| Formula | Symmetry | Case | Theory | Remark | Result |
|---|---|---|---|---|---|
| Al1 La6 Te2 | P-62m | - | r2SCAN+rVV10 | - | electric field gradient (EFG) Vzz at aluminum nuclei -1.91 ×10²¹ V/m²; (Vxx − Vyy)/Vzz at the Al site 0.21; magnitude of CQ(Al) 6.77 MHz; frequency of the uppermost Al NQR line 2.01 MHz; electric field gradient (EFG) Vzz at tellurium nuclei 0.35 ×10²¹ V/m²; (Vxx − Vyy)/Vzz at the Te site 0.50 |
| S3 Zr1 | P21/m | point defect O_{S}, site 2e at 0.74 0.25 0.45, in the growth that favours it most | r2SCAN+rVV10 with HSE06 band edges | - | energy of formation for net charge 0 with the electron chemical potential at the VBM 1.29 eV |
| C13H16N2O3 | P-1 | - | hybrid DFT (HSE06) | - | calculated E_gap 4.06 eV |
| WMoTe4 | P-6m2 | carriers: holes | PBEsol, with HSE06's band energies | - | mobility of holes along the most favourable axis, computed using full matrix elements 790 cm²/Vs; basal-plane μp 780 cm²/Vs; mobility of holes in the c direction for tetragonal, trigonal or hexagonal symmetry 790 cm²/Vs; μ(m*_DOS/m0)^(3/2) for holes 310 cm²/Vs; hole momentum relaxation time 260 fs; p-type Seebeck coefficient magnitude predicted by that model for 10¹⁸ carriers/cm³ 350 μV K⁻¹ |
| Al1 B6 Bi1 O18 Sr6 | R-3 | - | DFT (r2SCAN) | - | electron density-of-states effective mass 12 m_0; effective DOS Nc (T = 300 K) 1.1e+21 per cm³; ΔE to next CB 0.00 eV; hole effective mass mh* 4.0 m_0; hole density-of-states effective mass 7.4 m_0; NV (300 K) 5e+20 per cm³ |
| Ba1 Sn2 | P-3m1 | - | DFT (r2SCAN) | - | per cent change in a-axis length for a unit-cell volume change of 1 per cent 0.24; percentage lattice strain Δc/c at 1% volume dilatation 0.51 |
| C15 NdMg2 | - | - | DFT (r2SCAN) | - | spectral position of the reflectivity minimum 570 nm; R at the reflectance dip 49 % |
| (C4H10O2N)Cl·H2O | P1 | - | r2SCAN+rVV10 | - | C24 -2.5 GPa; C25 0.6 GPa; C26 0.2 GPa; C34 -0.8 GPa; C35 0.2 GPa; C36 -3.5 GPa |
| Au8 Ge1 Sb2 | C2/m | - | DFT (r2SCAN) | - | L* (CIELAB colour) 89; CIE 1976 a* coordinate -1; color parameter b* 3; CIE 1976 a,b chroma 3 |
| Rb2S3 | Cmc21 | electrons | HSE06+SOC | - | (PF/τ)_max (300 K) 6.0 ×10¹⁰ W/(m K² s); (PF/τ)_max (600 K) 17 ×10¹⁰ W/(m K² s); (PF/τ)_max (900 K) 27 ×10¹⁰ W/(m K² s) |
| Co1 Mg1 Ru1 Ta1 | F-43m | - | DFT (r2SCAN) | - | average QTAIM charge of Mg 1.59 e; average QTAIM charge of Ta 1.03 e; average QTAIM charge of Co -0.94 e; average QTAIM charge of Ru -1.68 e |
| Cu1 Fe4 Sc5 | P4/mmm | - | PET-OMat-S (machine-learned potential) | - | G_VRH 36.11 GPa; Hill-averaged Young's modulus 94.52 GPa; second-order elastic constant C11 139.3 GPa; second-order elastic constant C12 48.47 GPa; second-order elastic constant C13 60.41 GPa; second-order elastic constant C33 125.1 GPa |
| Ag6 Al4 Ba1 Ge2 O12 | C2/m | - | DFT (r2SCAN) | - | minimum plasma frequency over polarization directions 0.01 eV; ratio of the second-largest to the largest principal plasma energy 1; solar absorptance αs (flat surface) 52 %; luminous transmittance in daylight (10 nm film) 98 %; quasi-static Q_LSPR (−ε1/ε2) at 633 nm 0.00; power reflection coefficient at 633 nm 57 % |
| P1 Se1 | C2/m | - | r2SCAN+rVV10 | - | electric field gradient (EFG) Vzz at phosphorus nuclei -9.51 ×10²¹ V/m²; (Vxx − Vyy)/Vzz at the P site 0.38; electric field gradient (EFG) Vzz at selenium nuclei -48.0 ×10²¹ V/m²; (Vxx − Vyy)/Vzz at the Se site 0.33 |
| Au1 Na3 Te2 | I4132 | +3.6% uniaxial strain along [111], other dimensions held | DFT (r2SCAN) | - | electron band mass 0.27 m_0 |
| Au5 O2 Rb7 | Immm | - | DFT (r2SCAN) | without LO-TO splitting | highest-frequency Γ mode without LO–TO splitting 576 cm-1 |